Calculated properties

We ran r²SCAN+rVV10 shifted to the HSE06 gap on Yb2Cu3(TeO3)4Cl4 (space group P-1) and found that its E_onset (direct absorption, α = 1/μm) is 3.41 eV, its calculated absorption onset energy minus bandgap is 0.02 eV, its E_onset (direct absorption, α = 10/μm) is 3.46 eV, its direct absorption coefficient at 589 nm is 0.00 per μm and its ideal solar cell efficiency η (thickness L = 0.5 μm, direct absorption) is 1.7 %.
We ran r²SCAN with HSE06 band edges on a S atom occupying an O lattice site in potassium metaphosphate (space group P21/c) (site 4e at 0.27 0.55 0.03, in the growth that favours it most) (remark: further charges may be stable) and found that its energy of formation for net charge +2 with the electron chemical potential at the VBM is -2.49 eV and its energy of formation for net charge +1 with the electron chemical potential at the VBM is -1.07 eV.